DFT results

Formula  Space group  System  Theory  Remark  Result
IMg2S2Te5Zn6  P1, #1  small pair separation  PBEsol  doubtful: the reference from which the result counts may be unsound  defect pairing energy (negative when pairing is favourable) -0.373 eV
GeO4V  Pmmn, #59  -  SOGGA11  doubtful: it includes the strain energy of another functional's geometry  energy relative to the I41md ordering 1.694 meV/atom
As4HfMoNb2  Pmm2, #25  cell parameters taken from TaNb2MoAs4  r2SCAN  -  mean NN distance 2.591 angstrom; mean distance d_avg of the 6 nearest atoms from the Hf site 2.648 angstrom
La5Rh3  I-4, #82  -  r2SCAN  -  atomic volume 28.5 Å³/atom